DFT results

PBEsol+DMFT gives MgZrNi2 [Fm-3m] (strained +2.25% in shear between [001] and [110]) a Sommerfeld constant of 8.040 mJ/(mol K²).
In experiments on TiC (Fm-3m), the Sommerfeld coefficient is 0.51 mJ/(mol K²) (B1 (NaCl type)). r2SCAN+DMFT at 600 K with a fixed double counting, paramagnetic predicts that rock-salt TiC [Fm-3m] has an E_g (DMFT, paramagnetic) of 0.0 eV, a mass enhancement m*/m from DFT+DMFT of 1.04, a DMFT electronic specific heat coefficient per formula unit of 0.6 mJ/(mol K²), a largest equal-time local moment ⟨m_z²⟩^(1/2) from dynamical mean-field theory (DMFT) of 1.47 μ_B and a largest screened local moment along one axis from paramagnetic DMFT of 0.00 μ_B.
r2SCAN+U predicts that orthorhombic NdNiO3 has an E_hull of 0.0 meV atom⁻¹, an electronic density of states at the Fermi level N(E_F) of 0.12 per eV per atom, an unenhanced Sommerfeld coefficient γ of 1.40 mJ/(mol K²), a theoretical density of 7.48 g/cm3 and a net magnetisation without the 4f contribution of 1 μB per formula unit.
r²SCAN predicts that LaCu9Ag2 [R-3m] has an E_hull of 30 meV atom⁻¹, an energy of cohesion of 3.79 eV per atom, an electronic density of states at the Fermi level N(E_F) of 0.37 per eV per atom, an unenhanced Sommerfeld coefficient γ of 10.4 mJ/(mol K²) and a theoretical density of 8.90 g/cm3.
r²SCAN predicts that Sr6PdAu2N [P21/c] has an E_hull of 67 meV atom⁻¹, an energy of cohesion of 3.26 eV per atom, an electronic density of states at the Fermi level N(E_F) of 0.63 per eV per atom, an unenhanced Sommerfeld coefficient γ of 14.8 mJ/(mol K²), a theoretical density of 5.62 g/cm3 and a spin-orbit-corrected formation energy per atom of -0.610 eV per atom.
r²SCAN predicts that HfZrTiNi3PdAs4 [Pm] has an E_hull of 36 meV atom⁻¹, an energy of cohesion of 5.01 eV per atom, an electronic density of states at the Fermi level N(E_F) of 0.18 per eV per atom, an unenhanced Sommerfeld coefficient γ of 4.6 mJ/(mol K²), a theoretical density of 8.40 g/cm3 and a spin-orbit-corrected formation energy per atom of -0.798 eV per atom.
r2SCAN+rVV10 gives Sr2Rh2Br [P63/mmc] an E_hull of 0.0 meV atom⁻¹, an energy of cohesion of 4.33 eV per atom, an electronic density of states at the Fermi level N(E_F) of 0.49 per eV per atom, an unenhanced Sommerfeld coefficient γ of 5.80 mJ/(mol K²) and a theoretical density of 5.62 g/cm3.
PBEsol+DMFT gives NiAuAg2 [R3m] a Sommerfeld constant of 12.724 mJ/(mol K²).